Crystal  Symmetry  Theory  Result
Pd$_{3}$RbAs$_{2}$  C2/m, No. 12  r²SCAN+rVV10  net magnetic moment per formula unit 0.00 μB
Bi$_{2}$Se$_{2}$S  Pnma, No. 62  r²SCAN+rVV10  total magnetic moment 0.00 μB/formula unit